DFT results

formula	symmetry	functional	result
Ca2Hg2Te	R-3m	r2SCAN	rms Fermi velocity 5.77 10⁵ m/s; plasma frequency anisotropy ω$_p$,mid/ω$_p$,min 1.0
orthorhombic Co1 Fe1 Y1	Imma, orthorhombic	r2SCAN	rms Fermi velocity 3.74 10⁵ m/s; majority-spin plasma frequency squared minus minority-spin plasma frequency squared 2.2 eV²
LaRh2Si	Cmcm	r2SCAN	rms Fermi velocity 4.33 10⁵ m/s
B2 ScPd	-	r2SCAN	rms Fermi velocity 7.29 10⁵ m/s
hexagonal Sn1 Y1 Zn1	P6$_3$/mmc, hexagonal	r2SCAN	rms Fermi velocity 5.32 10⁵ m/s; plasma frequency anisotropy ω$_p$,mid/ω$_p$,min 1.4
orthorhombic Co1 Cu1 Ge2 Mn1	Pmma, orthorhombic	r2SCAN	rms Fermi velocity 3.94 10⁵ m/s
cubic Ba1 Ir1 P1	P2$_1$3, cubic	r2SCAN	rms Fermi velocity 4.30 10⁵ m/s
tetragonal B2 Ba3 Ir2	I4/mcm, tetragonal	r2SCAN	rms Fermi velocity 3.01 10⁵ m/s
orthorhombic Ge1 Ir1 Th1	Pnma, orthorhombic	r2SCAN	rms Fermi velocity 2.83 10⁵ m/s; plasma frequency anisotropy ω$_p$,max/ω$_p$,min 1.61
BaPaP2	R-3m	r2SCAN	rms Fermi velocity 2.13 10⁵ m/s
orthorhombic Pt2 Sc1 Si1	Cmcm, orthorhombic	r2SCAN	rms Fermi velocity 5.92 10⁵ m/s
orthorhombic Rh9 Ti7	Cmm2, orthorhombic	r2SCAN	rms Fermi velocity 2.59 10⁵ m/s
rhombohedral Pb1 S4 Ta2	R$\bar{3}$m, rhombohedral	r2SCAN	rms Fermi velocity 4.69 10⁵ m/s; average plasma frequency parallel to the layers calculated with r2SCAN 4.79 eV
orthorhombic Nb1 O8 Pb2 W2	Pmmm, orthorhombic	r2SCAN	rms Fermi velocity 5.88 10⁵ m/s
hexagonal As1 Mn1 Rh1	P$\bar{6}$2m, hexagonal	r2SCAN	rms Fermi velocity 2.48 10⁵ m/s; majority-spin plasma frequency squared minus minority-spin plasma frequency squared 0.0 eV²
orthorhombic Bi1 Lu2 Ni2	Cmmm, orthorhombic	r2SCAN	rms Fermi velocity 5.87 10⁵ m/s